Calculated properties

## La2Pd2GaAs (space group P-6m2)
r2SCAN meta-GGA results
cell volume V (6 atoms): 137.9 Å³